Simulation summary

At the r2SCAN with HSE06 band edges level, a lithium dopant on a zinc site (Li(Zn)) in zinc gallium sulfide in P-42m (remark: further charges may be stable) shows an emission width at 300 K (electron capture at charge 0) of 0.47 eV.

According to DD-RSH-CAM, W on Al's site in wurtzite AlN in P63mc has an emission width at 300 K (electron capture at charge +2) of 0.69 eV.

At the r2SCAN with HSE06 band edges level, Mn on Mg's site in SrMgP3O2N5 in P21/c shows an emission width at 300 K (electron capture at charge +1) of 0.74 eV.

At the r2SCAN+rVV10 with HSE06 band edges level, S on Cl's site in ScOCl in Pmmn shows an emission width at 300 K (electron capture at charge 0) of 0.58 eV.

According to r2SCAN+rVV10 with HSE06 band edges, Te on Sb's site in BiSb3Te6 in R-3m (remark: further charges may be stable) has an emission width at 300 K (hole capture at charge -1) of 0.18 eV.

At the r2SCAN+rVV10 with HSE06 band edges level, a nitrogen dopant on a sulfur site (N(S)) in Ni3Cs2S4 in P63/mmc (crystallographic site 4e, x/a = 0, y/b = 0, z/c = 0.15) shows an emission width at 300 K (hole capture at charge -1) of 0.28 eV.

At the r2SCAN+rVV10 with HSE06 band edges level, a cadmium monovacancy (V(Cd)) in ZnCdSe2 in I-42d (remark: further charges may be stable) shows an emission width at 300 K (electron capture at charge -1) of 0.35 eV.

At the r2SCAN+rVV10 with HSE06 band edges level, a sulfur monovacancy (V(S)) in NdKS2 in R-3m (remark: further charges may be stable) shows an emission width at 300 K (hole capture at charge +1) of 0.46 eV.